Calculated properties

| Compound | Symmetry | System | Functional | Result | observed |
|---|---|---|---|---|---|
| VNb₃N₄ | P6̄m2 | - | WC | density of states within about 0.2 eV of the Fermi energy 0.147 states/eV per atom | - |
| antiperovskite Ti₃InC | Pm3̄m | - | PET-OMAD-S (machine-learned potential) | bulk modulus 147 GPa | - |
| hexagonal close-packed Zn | - | +1.2% strain applied along the [112̄0] axis | MACE-MPA-0 (machine-learned potential) | energy relative to the unstrained structure 0.516 meV atom⁻¹; σ_uniaxial (tensile > 0) 0.864 GPa | - |
| rutile TiO2 | P42/mnm | +2.4% biaxial strain in the (100) plane | GFN1-xTB (tight binding) | theoretical minimum vertical band gap 1.392 eV | unstrained TiO2 (rutile, P42/mnm): smallest direct gap 3.2 eV |